Simulation summary

Os4Ga12Al [C2/m] by r2SCAN -> unit cell volume 527.3 Å³, number of atoms in the cell 34